First-principles data

| Compound | Space group | Theory | Epitaxial strain on ZnO(0001) at the optimal symmetry-conserving lattice match [%] | Area of the smallest interface cell matching the ZnO(0001) substrate to within 2% [Å²] | Epitaxial strain on ZnO(0001) (best simple symmetry-preserving lattice match) [%] | Misfit strain for the best simple lattice match to ZnO(0001) [%] |
|---|---|---|---|---|---|---|
| Zr₂Y₃N₄ | P3̄m1, No. 164 | r2SCAN | 3.7 | 118 | 3.7 | 3.7 |